Computed values

4H-gallium selenide, hole transport; r2SCAN + SOC; S (300 K, doping 1e+18 cm⁻³) 457 μV/K; S (300 K, doping 1e+21 cm⁻³) 20 μV/K